DFT results

When Ti₆Mo₂AlCo₃ (space group Cmmm) is calculated with r2SCAN meta-GGA (remark: another spin order may be lower), the net moment per formula unit is 1.03 μB.
We ran HSEsol on Hf₂TiCrN₄ (space group P2/m) and found that its magnetic moment per formula unit is 0.00 μB.
When Ca₃Mg₈RuRh₃ (space group I4/mmm) is calculated with r2SCAN meta-GGA, the net moment per formula unit is 0.00 μB.
We ran r2SCAN meta-GGA on U2Ru3Be (space group R-3m) and found that its total moment μ_tot is 2.36 μB per formula unit.
When InGa₂₄Al₇N₃₂ (space group P1) is calculated with r2SCANh, the net moment per formula unit is 0.00 μB.
When Co3O4 (space group Fdd2) is calculated with r2SCAN+U (remark: the magnetic order is undecided), the total magnetic moment per formula unit is 0.00 μB.
We ran r2SCAN meta-GGA on Y₂Mn₂Zn₁₅ (space group R3̄m) and found that its magnetic moment is 0.00 μB/formula unit.
We ran N12 on MnPt₄Co₅ (space group P4/m) (remark: another spin order may be lower) and found that its M_tot per f.u. is 12.53 Bohr magnetons.
We ran HISS on Co2VSiGe (space group Cmcm) (remark: doubtful: the cells may be in different spin or electronic states, so their differences needn't come from the stated change; another spin order may be lower) and found that its total magnetic moment per formula unit is 2.93 μB.
We ran DFT (PBEsol) on HfMoO₄ (space group Cmmm) and found that its total spin moment per formula unit is 2.00 μB.
We ran HSEsol on Rb2LiIrBr6 (space group P-3m1) and found that its total spin moment is 0.00 μB/formula unit.
We ran r2SCAN+rVV10 on FeGeF6 (space group R-3) (remark: another spin order may be lower) and found that its M_tot per f.u. is 4.0 Bohr magnetons.
When GdCo₅P₃ (space group Pnma) is calculated with r2SCAN meta-GGA, the total moment μ_tot is 0.00 μB per formula unit.
When LiZnSb (space group F-43m) is calculated with r2SCAN meta-GGA, the total magnetic moment is 0.00 μB per formula unit.
We ran r2SCAN meta-GGA on Li4Pt5O12 (space group C2/c) and found that its total spin moment is 0.00 μB per formula unit.
When Mn₂Fe₃Pt₂Ni₃ (space group P4/mmm) is calculated with v2-sregTM (remark: doubtful; another spin order may be lower), the magnetic moment per formula unit is 4.91 μB.